crystal & system & theory & remark & result \\
\hline
Si0.3636N0.1818O0.4545 glass & holes trapped by the film itself, site-averaged & HSE06 hybrid DFT & this method missed its lab check in oxides; a learned potential made the glass; HSE06 spreads holes too much in silica & vertical trap level above the valence band edge for q = +2 → +1 3.48 eV; EC − Et, vertical transition +2 → +1 1.89 eV; vertical trap level above the valence band edge for q = +1 → 0 1.44 eV; EC − Et, vertical transition +1 → 0 4.02 eV \\
amorphous Ta2O5 & P on O's site, mean over sites & HSE06 hybrid DFT & this method missed its lab check; a learned potential made the glass; only 2 of 6 sites gave a value & vertical trap level above the valence band edge for q = +1 → 0 4.73 eV; EC − Et, vertical transition +1 → 0 0.10 eV \\
Al0.5N0.5 glass & potassium interstitial, site-averaged & HSE06 hybrid DFT & this method missed its lab check in oxides; a learned potential made the glass; only 1 of 6 sites gave a value & vertical trap level above the valence band edge for q = 0 → +1 1.99 eV; EC − Et, vertical transition 0 → +1 1.73 eV \\
Y0.4O0.6 glass & yttrium-site cobalt, site-averaged & HSE06 hybrid DFT & this method missed its lab check; a learned potential made the glass & vertical trap level above the valence band edge for q = +1 → 0 1.90 eV; EC − Et, vertical transition +1 → 0 3.25 eV; vertical trap level above the valence band edge for q = 0 → -1 3.14 eV; EC − Et, vertical transition 0 → -1 2.02 eV; vertical trap level above the valence band edge for q = -1 → 0 0.68 eV; EC − Et, vertical transition -1 → 0 4.47 eV \\
Ti0.3333O0.6667 glass & oxygen-site carbon, site-averaged & HSE06 hybrid DFT & this method missed its lab check; a learned potential made the glass & vertical trap level above the valence band edge for q = -2 → -1 1.76 eV; EC − Et, vertical transition -2 → -1 2.48 eV \\
Te0.3333O0.6667 glass & oxygen interstitial, site-averaged & HSE06 hybrid DFT & this method missed its lab check; a learned potential made the glass; only 2 of 6 sites gave a value & vertical trap level above the valence band edge for q = -2 → -1 0.10 eV; EC − Et, vertical transition -2 → -1 3.84 eV \\
N0.5714Si0.4286 glass & silicon-site selenium, site-averaged & HSE06 hybrid DFT & this method missed its lab check in oxides; a learned potential made the glass; only 3 of 6 sites gave a value & vertical trap level above the valence band edge for q = 0 → -1 3.62 eV; EC − Et, vertical transition 0 → -1 0.46 eV \\
Hf0.3333O0.6667 glass & hydrogen interstitial, site-averaged & HSE06 hybrid DFT & this method missed its lab check; a learned potential made the glass; only 1 of 11 sites gave a value & vertical trap level above the valence band edge for q = 0 → +1 3.47 eV; EC − Et, vertical transition 0 → +1 2.29 eV \\
Si0.3333O0.6667 glass & antisite silicon on the oxygen site, site-averaged & HSE06 hybrid DFT & this method missed its lab check; a learned potential made the glass; HSE06 spreads holes too much in silica & vertical trap level above the valence band edge for q = 0 → +1 2.20 eV; EC − Et, vertical transition 0 → +1 5.29 eV; vertical trap level above the valence band edge for q = -1 → 0 4.46 eV; EC − Et, vertical transition -1 → 0 3.03 eV; vertical trap level above the valence band edge for q = -2 → -1 5.49 eV; EC − Et, vertical transition -2 → -1 2.00 eV \\